Task: estimate the r²SCAN result for AsO5P in P2_12_12_1, no. 19.
Answer: thermal pressure coefficient along the a axis at 300 K 1.9 MPa/K, thermal pressure coefficient along the b axis at 300 K 1.9 MPa/K and thermal pressure slope ∂Pth/∂T along c at 300 K 1.4 MPa/K